Calculated properties

Ru (0001) (P63/mmc)/CaMg2N2 (0001) (P-3m1) interface / r2SCAN+rVV10 (remark: this method failed a lab check: work of separation) / W_sep: 1.45 J/m²
Ti8C5 (0001) (R-3m)/HoTl (111) (Pm-3m) interface / r2SCAN+rVV10 / W_sep: 2.92 J/m² / shortest interfacial contact distance: 2.28 Å / contact potential difference (CPD): 0.783 eV
P21/c Ba2Bi2O5(100) on Pmn21 Cu2CdGeS4(010) / r2SCAN+rVV10 / W_sep: 0.587 J/m² / shortest interfacial contact distance: 1.94 Å / interface dipole barrier: -1.15 eV
Fd-3m HfW2(110) on C2/c Nb2O5(100) / r2SCAN+rVV10 (remark: this method failed a lab check: work of separation) / W_sep: 3.25 J/m²
LuMg (100) (Pm-3m)/ZnGeAs2 (100) (I-42d) interface / r2SCAN+rVV10 (remark: this method failed a lab check: work of separation) / W_sep: 3.12 J/m²
Cd (0001)/PdCoO2 (01−12) / r2SCAN+rVV10 (remark: this method failed its lab check) / W_sep: 1.35 J/m² / W_ad (capped at 2γ_metal): 0.92 J/m² / Young's contact angle: 0 deg
CoSi2 (110) (Fm-3m)/NaAlF4 (010) (Cmcm) interface, lattice match 2 / r2SCAN+rVV10 (remark: this method failed a lab check: work of separation) / W_sep: 0.284 J/m²
YB6 (111) (Pm-3m)/V3Ge (111) (Pm-3n) interface / r2SCAN+rVV10 / W_sep: 3.11 J/m² / shortest interfacial contact distance: 2.00 Å / contact potential difference (CPD): 0.25 eV
Au (111) (Fm-3m)/SmSI (0001) (R-3m) interface / r2SCAN+rVV10 (remark: this method failed a lab check: work of separation) / W_sep: 0.392 J/m²
Ba4Ta2O9 (0001) (P63/m)/Cu2O (111) (Pn-3m) interface / r2SCAN+rVV10 / W_sep: 1.47 J/m² / shortest interfacial contact distance: 1.89 Å / interface dipole barrier: -3.23 eV
Ag (111)/YAlO3 (001) / r2SCAN+rVV10 (remark: this method failed a lab check: a work of adhesion's change between two substrates) / W_sep: 0.870 J/m² / W_ad (capped at 2γ_metal): 0.875 J/m² / Young's contact angle: 107 deg
K(110) on SrO(001) (rock salt structure) / r2SCAN+rVV10 (remark: this method failed a lab check: a work of adhesion's change between two substrates) / W_sep: 0.23 J/m² / W_ad (capped at 2γ_metal): 0.23 J/m²
SrMg2Sb2 (0001) (P-3m1)/TiO2 (101) (P42/mnm) interface, lattice match 3 / r2SCAN+rVV10 / W_sep: 0.918 J/m² / shortest interfacial contact distance: 2.00 Å / interface dipole barrier: -0.630 eV
Au (001)/V-terminated SrVO3 (001) / r2SCAN+rVV10 / W_sep: 1.03 J/m² / W_ad (capped at 2γ_metal): 1.03 J/m² / Young's contact angle: 105 deg / interlayer distance at the interface: 2.62 Å
VRh3 (100) (Pm-3m)/GdTaO4 (001) (P2/c) interface / r2SCAN+rVV10 (remark: this method failed a lab check: work of separation) / W_sep: 2.58 J/m²
MgCl2 (0001) (P-3m1)/SrBi2O4 (100) (C2/m) interface / r2SCAN+rVV10 / W_sep: 0.218 J/m² / shortest interfacial contact distance: 3.60 Å / interface dipole barrier: -0.0917 eV